DFT results

When RbMnCoH5 [Imma] is calculated with DFT (r2SCAN), the calculated minimum direct band gap is 0.77 eV. In the lab, Bi (R-3m) shows a smallest direct gap of 0.01 eV (0 K, L-point gap of a semimetal, indirect band overlap). When bismuth-I is calculated with WC, the calculated band gap is 0.00 eV.